formula; space group; functional; E_onset (direct absorption, α = 1/μm) [eV]; calculated optical absorption onset relative to Eg [eV]; E_onset (direct absorption, α = 10/μm) [eV]; α_dir(589 nm) [per μm]; ideal solar cell efficiency for a 0.5 μm thick absorber with direct absorption only [%]
RaPtO3; P63mc; r2SCAN shifted to the HSE06 gap; 4.13; 0.45; 4.56; 0.00; 0.0
Mg₃Cs₂Br₈; C2/m, No. 12; r2SCAN+rVV10 shifted to the HSE06 gap; 5.13; 0.14; 6.49; 0.00; 0.0
CsNa3I4; Cmmm; r2SCAN shifted to the HSE06 gap+SOC; 4.10; 0.06; 5.30; 0.00; 0.0
NbUKO₆; Pnma, No. 62; r2SCAN shifted to the HSE06 gap; 4.05; 0.13; 4.40; 0.00; 0.0
BaOCNI; Pnma, No. 62; r2SCAN shifted to the HSE06 gap+SOC; 5.50; 0.13; 5.79; 0.00; 0.0
Ba₂Nb₆O₂₁Te₂; C2/m, No. 12; r2SCAN shifted to the HSE06 gap; 4.09; 0.40; 4.49; 0.00; 0.0
Co₄B₂S₆O₂₅; P1̄, No. 2; r2SCAN+U shifted to the HSE06 gap; 5.14; 0.32; 6.97; 0.00; 0.0